Computed values

AM05 gives MnNiSb (space group I4̄m2) (remark: not the ground state) a net moment of 0.00 μB/formula unit. DFT (PBE) predicts that B₆RuSc₂ (space group P6/mmm) has a total magnetic moment of 0.00 μB/formula unit. HSE06+D3(BJ) gives SnIrPtO6 (space group Cm) (remark: doubtful: a missing or small moment may come from starting with too little spin, or none) a total spin moment per formula unit of 0.00 μB. DFT (r2SCAN) predicts that CoGdNi₄ (space group Cmmm) (remark: another spin order may be lower) has a net magnetic moment per f.u. of 10.28 Bohr magnetons. DFT (r2SCAN) gives GeTiV₂ (space group P4₂/mmc) a total spin moment of 0.00 μB/formula unit. r2SCAN+U gives MgV13O18 (space group P1) a total spin moment of 0.00 μB/formula unit. r2SCAN+rVV10 predicts that CLi₂O₃ (space group C2/m) has a net moment of 0.00 μB/formula unit. PBE+D3 predicts that FeO (space group Fm-3m) (remark: in its own antiferromagnetic order) has a magnetic moment per formula unit of 0.00 μB. r2SCAN+rVV10 predicts that BaNbSe₅Zr (space group P1̄) (remark: the magnetic order is undecided) has a net moment per formula unit of 0.00 μB. DFT (r2SCAN) predicts that Al₂Te₄Zn (space group I4̄) has a total spin moment of 0.00 μB/formula unit. DFT (r2SCAN) gives CaMg₂N₆Zr₃ (space group P3̄m1) a magnetic moment of 0.00 μB/formula unit. DFT (r2SCAN) gives BFe₄Pt₅ (space group P1) a magnetic moment of 13.31 μB/formula unit. r2SCAN+rVV10 gives CCu₂Te₃ (space group P1) a net magnetic moment of 0.00 μB per formula unit. DFT (r2SCAN) predicts that O₁₂S₃Y₂ (space group Pbcn) has a net magnetic moment per f.u. of 0.00 Bohr magnetons. r2SCAN+rVV10 gives Co₂F₆Pb (space group P3̄1m) (remark: another spin order may be lower) a net magnetic moment of 6.00 μB/formula unit. vdW-DF3-opt2 gives NbTe₃ (space group Cmcm) a net magnetic moment of 0.00 μB/formula unit. DFT (PBE) predicts that Co₃Fe₂Ni₃ (space group P4̄m2) (remark: another spin order may be lower) has a total magnetic moment of 12.08 μB/formula unit. PBE+U gives Fe₆O₁₆SeSr₄ (space group Fmm2) a total spin moment per formula unit of 0.00 μB. DFT (r2SCAN) predicts that Ag₄As₂Sr (space group R3̄m) has a magnetic moment of 0.00 μB per formula unit. DFT (PBEsol) predicts that CdNTh₃ (space group Pm3̄m) has a magnetic moment of 0.00 μB per formula unit. r2SCAN+rVV10 predicts that Ac₂CaTe₄ (space group I4̄2d) has a magnetic moment of 0.00 μB per formula unit. DFT (r2SCAN) gives NdPdZn (space group P-62m) (remark: 4f moments left out) a net magnetic moment per f.u. of 0.00 Bohr magnetons. MS-B86bl predicts that AgCoIrNi (space group Pmm2) (remark: another spin order may be lower) has a total magnetic moment of 3.31 μB per formula unit. hybrid DFT (HSE06) predicts that RbIO4 (space group I41/a) has a magnetic moment of 0.00 μB/formula unit. r2SCAN+rVV10 predicts that Hg₂Mg₂SeTe₃ (space group C2) has a net moment of 0.00 μB/formula unit. DFT (r2SCAN) predicts that Chevrel-phase CeMo₆Se₈ (space group R3̄) has a total spin moment per formula unit of 0.50 μB. DFT (r2SCAN) predicts that AuCsO₂Rb₂ (space group Pnnm) has a magnetic moment per formula unit of 0.00 μB. DFT (r2SCAN) gives BaCu₂Se₂ (space group I4/mmm) a magnetic moment of 0.00 μB/formula unit. hybrid DFT (HSE06) gives CuKO₂ (space group Cmcm) a magnetic moment per formula unit of 0.00 μB. DFT (PBE) predicts that RhCo (space group R-3m) (remark: another spin order may be lower) has a total spin moment of 2.30 μB per formula unit. r2SCAN+rVV10 predicts that AlO₄W (space group C2/m) has a magnetic moment of 0.00 μB/formula unit. revPBE+U gives AgCrTe2 (space group R3m) (remark: other calculations of this phase find no net moment) a total spin moment of 3.02 μB/formula unit.